{"formula": "RhGaSb", "sg": "F-43m", "xc": "GGA-PBEsol", "unit cell volume (12 atoms) [Å³]": 227.7, "volume per atom [Å³]": 18.97}
{"formula": "Ni3GeTe4", "sg": "I-42m, tetragonal", "xc": "r²SCAN", "volume of the conventional unit cell (Z = 2) [Å³]": 389.5}
{"formula": "CsAuS", "sg": "Pnma, orthorhombic", "xc": "HSEsol", "conventional cell volume (Z = 4) [Å³]": 458.2, "volume per atom [Å³]": 38.18}
{"formula": "Rb2BaThSe4", "sg": "P2/m, monoclinic", "xc": "r²SCAN+D3(BJ)+SOC", "cell volume V (Z = 1) [Å³]": 281.3}
{"formula": "In7P2As5", "sg": "R3m, rhombohedral", "xc": "GFN1-xTB (tight binding)", "unit cell volume (hexagonal axes, 42 atoms) [Å³]": 1160}
{"formula": "Fe4Co", "sg": "I4/m, tetragonal", "xc": "GGA-PBE", "unit cell volume (Z = 2) [Å³]": 115.7, "volume per atom [Å³]": 11.57}
{"formula": "Na2La(CO3)(PO4)", "sg": "P21/m", "xc": "r²SCAN", "unit cell volume (24 atoms) [Å³]": 347.0, "volume per atom [Å³]": 14.46}
{"formula": "Co5NiPt2", "sg": "Pbam", "xc": "r²SCAN", "cell volume V [Å³]": 193.4, "number of atoms in the cell": 16}